DFT results

Within DFT-r2SCAN, Ga$_{3}$CoLa$_{3}$Ge$_{2}$ (space group P-62m, #189) is found to have a principal EFG component V$_{zz}$ at the Ge site of -14.6 ×10²¹ V/m², a germanium electric field gradient (EFG) asymmetry parameter of 0.00, a Ge NQCC (absolute value) of 69.1 MHz and a maximum germanium nuclear quadrupole resonance (NQR) frequency of 11.5 MHz.